Simulation summary

1. amorphous germanium-selenium-sulfur (18 at.% Ge, 24 at.% Se and 58 at.% S): r2SCAN+rVV10 (remark: a learned potential made the glass) mean Born charge (Ge) 2.43 e, mean Born charge (S) -0.67 e, mean Born charge (Se) -0.18 e
2. amorphous Si23.7Ti7.1Al3O66.2: r2SCAN+rVV10 (remark: a learned potential made the glass) mean Born charge (Al) 2.67 e, mean Born charge (O) -1.75 e, mean Born charge (Si) 3.38 e, mean Born charge (Ti) 3.84 e
3. amorphous (Ti0.1Te0.9)O2: r2SCAN+rVV10 (remark: a learned potential made the glass) mean Born charge (O) -2.24 e, mean Born charge (Te) 4.38 e, mean Born charge (Ti) 5.10 e
4. amorphous Si25Te50Se25: r2SCAN+rVV10 (remark: a learned potential made the glass) mean Born charge (Se) -1.42 e, mean Born charge (Si) 2.16 e, mean Born charge (Te) -0.39 e
5. amorphous Hf20La7.3Si7.3O65.5: r2SCAN+rVV10 (remark: a learned potential made the glass) mean Born charge (Hf) 4.80 e, mean Born charge (La) 4.23 e, mean Born charge (O) -2.34 e, mean Born charge (Si) 3.45 e
6. amorphous Si20.2La5.6Ti5.2B3.8O65.1: r2SCAN+rVV10 (remark: a learned potential made the glass) mean Born charge (B) 2.27 e, mean Born charge (La) 3.95 e, mean Born charge (O) -1.85 e, mean Born charge (Si) 3.39 e, mean Born charge (Ti) 3.96 e
7. amorphous Si21.7La10.7B3.2O64.3: r2SCAN+rVV10 (remark: a learned potential made the glass) mean Born charge (B) 2.29 e, mean Born charge (La) 3.93 e, mean Born charge (O) -1.87 e, mean Born charge (Si) 3.28 e
8. amorphous (Si0.89Ge0.11)O2: r2SCAN+rVV10 (remark: a learned potential made the glass) mean Born charge (Ge) 3.18 e, mean Born charge (O) -1.60 e, mean Born charge (Si) 3.21 e
9. amorphous Ti42Al29Hf29 oxide: r2SCAN+rVV10 (remark: a learned potential made the glass) mean Born charge (Al) 3.18 e, mean Born charge (Hf) 5.08 e, mean Born charge (O) -2.37 e, mean Born charge (Ti) 4.73 e
10. amorphous B31.8Na13.6O54.5: r2SCAN+rVV10 (remark: a learned potential made the glass) mean Born charge (B) 2.12 e, mean Born charge (Na) 1.09 e, mean Born charge (O) -1.51 e
11. amorphous Ta21.1La10.4O68.5: r2SCAN+rVV10 (remark: a learned potential made the glass) mean Born charge (La) 4.39 e, mean Born charge (O) -2.41 e, mean Born charge (Ta) 5.65 e
12. amorphous Zr26.4La8.3O65.3: r2SCAN+rVV10 (remark: a learned potential made the glass) mean Born charge (La) 4.31 e, mean Born charge (O) -2.59 e, mean Born charge (Zr) 5.06 e
13. amorphous Nb57Ti43 oxide: r2SCAN+rVV10 (remark: a learned potential made the glass) mean Born charge (Nb) 6.35 e, mean Born charge (O) -2.59 e, mean Born charge (Ti) 5.25 e
14. amorphous Hf18.4Zr16.3O56.8N8.5: r2SCAN+rVV10 (remark: a learned potential made the glass) mean Born charge (Hf) 4.98 e, mean Born charge (N) -3.23 e, mean Born charge (O) -2.62 e, mean Born charge (Zr) 5.11 e
15. amorphous (Si0.76Zr0.24)O2: r2SCAN+rVV10 (remark: a learned potential made the glass; the cells have voids) mean Born charge (O) -1.80 e, mean Born charge (Si) 3.35 e, mean Born charge (Zr) 4.38 e
16. amorphous indium-germanium-tellurium (12 at.% In, 11 at.% Ge and 77 at.% Te): r2SCAN+rVV10 (remark: a learned potential made the glass) mean Born charge (Ge) 2.28 e, mean Born charge (In) 3.00 e, mean Born charge (Te) -0.79 e